Computed values

[r²SCAN+D4] rhombohedral ThAsI (#166) (remark: the crystal is unstable): ΔE_rxn for decomposition yielding solid iodine = 0.87 eV per I atom